[DFT (r2SCAN)] defect stannite zinc gallium selenide: average phonon frequency of the Zn atoms = 146 cm^-1, average phonon frequency of the Ga atoms = 176 cm^-1, average phonon frequency of the Se atoms = 155 cm^-1
[r2SCAN+rVV10] NaH6TeO6F (R3): average phonon frequency of the Na atoms = 188 cm^-1, average phonon frequency of the H atoms = 1614 cm^-1, average phonon frequency of the Te atoms = 242 cm^-1, average phonon frequency of the O atoms = 463 cm^-1, average phonon frequency of the F atoms = 239 cm^-1
[r2SCAN+U] NdTiO3 (Pnma): average phonon frequency of the Nd atoms = 132 cm^-1, average phonon frequency of the Ti atoms = 303 cm^-1, average phonon frequency of the O atoms = 389 cm^-1
[DFT (r2SCAN)] Pd5Cu5B2 (F-43m): average phonon frequency of the Pd atoms = 143 cm^-1, average phonon frequency of the Cu atoms = 157 cm^-1, average phonon frequency of the B atoms = 416 cm^-1
[DFT (r2SCAN)] melilite-type Sr2MgGe2O7: average phonon frequency of the Sr atoms = 124 cm^-1, average phonon frequency of the Mg atoms = 371 cm^-1, average phonon frequency of the Ge atoms = 298 cm^-1, average phonon frequency of the O atoms = 441 cm^-1
[r2SCAN+rVV10] vacancy-ordered double perovskite cesium tellurium bromide: average phonon frequency of the Cs atoms = 49 cm^-1, average phonon frequency of the Te atoms = 139 cm^-1, average phonon frequency of the Br atoms = 89 cm^-1
[r2SCAN+U] Co2(OH)3Br (cobalt hydroxybromide) (C2/m): average phonon frequency of the Co atoms = 187 cm^-1, average phonon frequency of the O atoms = 428 cm^-1, average phonon frequency of the H atoms = 1664 cm^-1, average phonon frequency of the Br atoms = 110 cm^-1
[r2SCAN+rVV10] AgIn3P2Te2 (P-4m2): average phonon frequency of the Ag atoms = 83 cm^-1, average phonon frequency of the In atoms = 118 cm^-1, average phonon frequency of the P atoms = 280 cm^-1, average phonon frequency of the Te atoms = 113 cm^-1
[r2SCAN+U] BaMnAlF7 (C2/c): average phonon frequency of the Ba atoms = 95 cm^-1, average phonon frequency of the Mn atoms = 189 cm^-1, average phonon frequency of the Al atoms = 465 cm^-1, average phonon frequency of the F atoms = 301 cm^-1
[DFT (r2SCAN)] Co5Ga3 (Cmmm): average phonon frequency of the Co atoms = 199 cm^-1, average phonon frequency of the Ga atoms = 190 cm^-1
[DFT (r2SCAN)] CaAlSiO4(OH) (P212121): average phonon frequency of the Ca atoms = 237 cm^-1, average phonon frequency of the Al atoms = 415 cm^-1, average phonon frequency of the H atoms = 1632 cm^-1, average phonon frequency of the Si atoms = 582 cm^-1, average phonon frequency of the O atoms = 515 cm^-1
[r2SCAN+U] BiNi2FeO6 (R3): average phonon frequency of the Bi atoms = 153 cm^-1, average phonon frequency of the Ni atoms = 228 cm^-1, average phonon frequency of the Fe atoms = 233 cm^-1, average phonon frequency of the O atoms = 427 cm^-1
[r2SCAN+rVV10] UB2O6 (uranyl metaborate) (C2/c): average phonon frequency of the U atoms = 146 cm^-1, average phonon frequency of the B atoms = 910 cm^-1, average phonon frequency of the O atoms = 502 cm^-1
[r2SCAN+U] NiInGaF6 (P312): average phonon frequency of the Ni atoms = 230 cm^-1, average phonon frequency of the In atoms = 52 cm^-1, average phonon frequency of the Ga atoms = 251 cm^-1, average phonon frequency of the F atoms = 299 cm^-1
[r2SCAN+U] NiGeF6 (P-31c): average phonon frequency of the Ni atoms = 223 cm^-1, average phonon frequency of the Ge atoms = 315 cm^-1, average phonon frequency of the F atoms = 352 cm^-1
[DFT (r2SCAN)] ZnSi64 (P-43m): average phonon frequency of the Zn atoms = 137 cm^-1, average phonon frequency of the Si atoms = 331 cm^-1
[DFT (r2SCAN)] CaSnO3 (Pnma): average phonon frequency of the Ca atoms = 216 cm^-1, average phonon frequency of the Sn atoms = 218 cm^-1, average phonon frequency of the O atoms = 418 cm^-1
[DFT (r2SCAN)] YCuS2 (P212121): average phonon frequency of the Y atoms = 144 cm^-1, average phonon frequency of the Cu atoms = 95 cm^-1, average phonon frequency of the S atoms = 240 cm^-1
[r2SCAN+rVV10] TlHoTe2 (R-3m): average phonon frequency of the Tl atoms = 44 cm^-1, average phonon frequency of the Ho atoms = 92 cm^-1, average phonon frequency of the Te atoms = 96 cm^-1
[DFT (r2SCAN)] SrZnSn (P63/mmc): mean phonon frequency = 111 cm^-1, Debye temp. (from avg. phonon frequency) = 212 K, largest phonon band gap = 18 cm^-1, zero-point energy = 20.6 meV/atom, specific heat cv at 298 K = 0.268 J g⁻¹ K⁻¹
[DFT (r2SCAN)] Ga4SiO8 (C2/m): average phonon frequency of the Ga atoms = 253 cm^-1, average phonon frequency of the Si atoms = 455 cm^-1, average phonon frequency of the O atoms = 513 cm^-1
[DFT (r2SCAN)] AuAsO3 (C2/m): average phonon frequency of the Au atoms = 105 cm^-1, average phonon frequency of the As atoms = 304 cm^-1, average phonon frequency of the O atoms = 505 cm^-1
[r2SCAN+rVV10] Cs2LiLuCl6 (Fm-3m): average phonon frequency of the Cs atoms = 58 cm^-1, average phonon frequency of the Li atoms = 213 cm^-1, average phonon frequency of the Lu atoms = 109 cm^-1, average phonon frequency of the Cl atoms = 151 cm^-1
[DFT (r2SCAN)] PtBe5 (F-43m): average phonon frequency of the Pt atoms = 134 cm^-1, average phonon frequency of the Be atoms = 520 cm^-1
[DFT (r2SCAN)] RbCo2Se3 (Cmcm): average phonon frequency of the Rb atoms = 58 cm^-1, average phonon frequency of the Co atoms = 192 cm^-1, average phonon frequency of the Se atoms = 133 cm^-1
[DFT (r2SCAN)] Cu3TaTeSe2S (Cm): average phonon frequency of the Cu atoms = 130 cm^-1, average phonon frequency of the Ta atoms = 158 cm^-1, average phonon frequency of the Te atoms = 123 cm^-1, average phonon frequency of the Se atoms = 163 cm^-1, average phonon frequency of the S atoms = 277 cm^-1
[r2SCAN+U] UMoO5 (Pcca): average phonon frequency of the U atoms = 147 cm^-1, average phonon frequency of the Mo atoms = 271 cm^-1, average phonon frequency of the O atoms = 396 cm^-1
[DFT (r2SCAN)] HP-bismuth oxide: average phonon frequency of the Bi atoms = 104 cm^-1, average phonon frequency of the O atoms = 342 cm^-1
[DFT (r2SCAN)] HfNiSi (Pnma): average phonon frequency of the Hf atoms = 132 cm^-1, average phonon frequency of the Ni atoms = 194 cm^-1, average phonon frequency of the Si atoms = 351 cm^-1
[DFT (r2SCAN)] SrIn2N2 (P63/mmc): average phonon frequency of the Sr atoms = 150 cm^-1, average phonon frequency of the In atoms = 139 cm^-1, average phonon frequency of the N atoms = 415 cm^-1
[r2SCAN+rVV10] alpha-BiBr (C2/m): average phonon frequency of the Bi atoms = 78 cm^-1, average phonon frequency of the Br atoms = 92 cm^-1
[DFT (r2SCAN)] YScO2Te (P2_1/m): average phonon frequency of the Y atoms = 178 cm^-1, average phonon frequency of the Sc atoms = 254 cm^-1, average phonon frequency of the O atoms = 425 cm^-1, average phonon frequency of the Te atoms = 99 cm^-1